DFT results

Calculations on HgCdBr4 (R-3m) with r2SCAN+rVV10 yield a total magnetic moment of 0.00 μB/formula unit. With HSE, we obtain for Mg3MnO4 (Cmmm) (remark: not the ground state) a total magnetic moment of 5.00 μB/formula unit.